| Formula | Symmetry | Case | Functional | Result |
|---|---|---|---|---|
| Y5PtBi2 | Pnma | (100) surface, ending in Y over Y and 2 Bi | r2SCAN+rVV10 | perpendicular relaxation of the outermost yttrium atoms away from the slab's central plane -0.17 Å |
| Sn3Se4(01-111) slab | R-3m | Se termination above Sn | r2SCAN+rVV10 | perpendicular relaxation of the outermost selenium atoms away from the slab's central plane -0.12 Å |
| BeO (beryllium monoxide) | P42/mnm | (100)-oriented surface, BeO termination above BeO | r2SCAN meta-GGA | perpendicular relaxation of the outermost oxygen atoms away from the slab's central plane -0.09 Å; perpendicular relaxation of the outermost beryllium atoms away from the slab's central plane -0.31 Å |
| Y2Al3Si2(11-2) slab | C2/m | Si termination above Y2Al3 | r2SCAN meta-GGA | perpendicular relaxation of the outermost silicon atoms away from the slab's central plane 0.05 Å |